DFT results

- rhombohedral Y2Co5Ga2 (No. 166): r2SCAN E_hull 83 meV/atom, cohesive energy 4.43 eV per atom, DOS at EF 0.60 per eV per atom, bare Sommerfeld coefficient 12.69 mJ/(mol K²), crystallographic density Dx 7.51 g/cc
- SrCuAsF (P4/nmm): r2SCAN E_hull 18 meV/atom, cohesive energy 4.31 eV per atom, DOS at EF 0.35 per eV per atom, bare Sommerfeld coefficient 3.32 mJ/(mol K²), crystallographic density Dx 5.62 g/cc
- tetragonal InSb3 (No. 129): r2SCAN+rVV10 E_hull 71 meV/atom, cohesive energy 2.79 eV per atom, DOS at EF 0.24 per eV per atom, bare Sommerfeld coefficient 2.24 mJ/(mol K²), crystallographic density Dx 6.79 g/cc, ΔEf with SOC -0.029 eV per atom
- orthorhombic Ca3Zn4Ge4 (No. 71): r2SCAN E_hull 21 meV/atom, cohesive energy 3.01 eV per atom, DOS at EF 0.15 per eV per atom, bare Sommerfeld coefficient 4.0 mJ/(mol K²), crystallographic density Dx 5.21 g/cc
- Ta5NbMo6 (Immm): r2SCAN E_hull 0.0 meV/atom, cohesive energy 6.85 eV per atom, DOS at EF 0.58 per eV per atom, bare Sommerfeld coefficient 16.6 mJ/(mol K²), crystallographic density Dx 13.09 g/cc, ΔEf with SOC -0.194 eV per atom
- tetragonal Y2Ga12Al (No. 125): r2SCAN E_hull 49 meV/atom, cohesive energy 3.33 eV per atom, DOS at EF 0.17 per eV per atom, bare Sommerfeld coefficient 5.9 mJ/(mol K²), crystallographic density Dx 6.08 g/cc
- trigonal ZrTi3Zn8 (No. 156): r2SCAN E_hull 4 meV/atom, cohesive energy 2.94 eV per atom, DOS at EF 0.49 per eV per atom, bare Sommerfeld coefficient 13.9 mJ/(mol K²), crystallographic density Dx 6.88 g/cc
- rhombohedral Mg12Zn6Ga (No. 148): r2SCAN E_hull 85 meV/atom, cohesive energy 1.71 eV per atom, DOS at EF 0.34 per eV per atom, bare Sommerfeld coefficient 15.2 mJ/(mol K²), crystallographic density Dx 3.51 g/cc